Q: What does r²SCAN + SOC give for Ag₃O₄P [C2/c] (remark: The undoped crystal's own electrons and holes change the coefficient by 10 μV/K or more up to 10¹⁸ per cm³ at 600 K and up to 10¹⁹ at 900 K, and the second set's often at heavier doping and lower temperature too. Those values, of which some even have their sign reversed, hang on the gap, and on giving electrons and holes the same relaxation time. r2SCAN usually makes a gap too narrow. HSE06 gives these bands a gap of 1.76 eV)?
A: The undoped Seebeck coefficient with scattering by density of states (600 K) is -654 μV/K and the undoped Seebeck coefficient with scattering by density of states (900 K) is -456 μV/K.

Q: What does HSE06 + SOC give for silver phosphide (AgP₂) [P2₁/c]?
A: The undoped Seebeck coefficient with scattering by density of states (600 K) is 321 μV/K and the undoped Seebeck coefficient with scattering by density of states (900 K) is 274 μV/K.

Q: What does HSE06 + SOC give for tetragonal SeTl [I4/mcm]?
A: The undoped Seebeck coefficient with scattering by density of states (300 K) is -86 μV/K, the undoped Seebeck coefficient with scattering by density of states (600 K) is -37 μV/K and the undoped Seebeck coefficient with scattering by density of states (900 K) is -13 μV/K.

Q: What does HSE06 + SOC give for Ba₂Ca₂OP₂ [I4/mmm]?
A: The undoped Seebeck coefficient with scattering by density of states (600 K) is -481 μV/K and the undoped Seebeck coefficient with scattering by density of states (900 K) is -416 μV/K.

Task: estimate the r²SCAN + SOC result for Bi₂S₄Sn₃Te₂ [R3̄m] (remark: The undoped crystal's own electrons and holes change the coefficient by 10 μV/K or more up to 10¹⁹ per cm³ at 300 K, up to 10²⁰ at 600 K and up to 10²⁰ at 900 K, and the second set's often at heavier doping and lower temperature too. Those values hang on the gap, and on giving electrons and holes the same relaxation time. r2SCAN usually makes a gap too narrow. HSE06 gives these bands a gap of 0.12 eV).
Answer: undoped Seebeck coefficient with scattering by density of states (300 K) -84 μV/K, undoped Seebeck coefficient with scattering by density of states (600 K) -73 μV/K and undoped Seebeck coefficient with scattering by density of states (900 K) -52 μV/K

Task: estimate the HSE06 + SOC result for TlGaSe2 [I4/mcm].
Answer: undoped Seebeck coefficient with scattering by density of states (600 K) -470 μV/K and undoped Seebeck coefficient with scattering by density of states (900 K) -326 μV/K